With r2SCAN, we obtain for stishovite (SiO₂) a volume of the conventional unit cell of 46.74 Å³ and a number of formula units Z of 2.
With PBE, we obtain for LuBi2O4Br in P4/mmm a volume of the conventional unit cell (Z = 1) of 143.7 Å³.
Calculations on cubic Cu2 Li1 Si1 in #225 with LDA yield a volume of the conventional unit cell of 176.2 Å³ and a number of atoms in the cell of 16.
Calculations on orthorhombic Cs3 Se3 Ta1 Te1 in #36 with r2SCAN yield a volume of the conventional unit cell (Z = 4) of 1386 Å³.